Computed values

Formula & Symmetry & Method & Result \\
\hline
hafnium zirconium titanium nitride (Hf₂ZrTi₂N₅) & C2/m & PET-OMAD-S (machine-learned potential) & unit cell volume 213.8 Å³; number of formula units Z 2 \\
stage-1 rubidium graphite & - & PBE & unit cell volume 984.7 Å³; number of formula units Z 8; volume per atom 13.68 Å³ \\
SiP₂Se₆ & R3 & r2SCAN+rVV10 & unit cell volume (hexagonal axes) 656.6 Å³; number of formula units Z 3 \\
Zn₃Hg₃Se₅Te & P3m1 & r2SCAN & unit cell volume 323.3 Å³; number of formula units Z 1 \\
rock-salt hafnium carbide & Fm-3m & rMS-RPBEl & unit cell volume (Z = 4) 99.65 Å³ \\
intermetallic Ta₆OsRu & C2/m & PBEsol & unit cell volume 526.8 Å³; number of formula units Z 4 \\
GaAl₂BSb₄ & Pm & PBEsol & unit cell volume (8 atoms) 206.8 Å³ \\
Cu4Ag3 & I4/mmm & r2SCAN & unit cell volume (14 atoms) 195.4 Å³ \\
NbCo2IrH & P42/mmc & r2SCAN & unit cell volume 107.6 Å³; number of atoms in the cell 10; volume per atom 10.76 Å³ \\
Ba₂VS₂Se₂ & I4/mmm & r2SCAN & unit cell volume 365.9 Å³; number of atoms in the cell 14 \\
hafnium nickel germanide (HfNiGe) & Pnma & PBEsol & unit cell volume (Z = 4) 178.4 Å³ \\
technetium manganese boride (TcMn₂B) & Pnma & r2SCAN & unit cell volume (Z = 4) 177.4 Å³ \\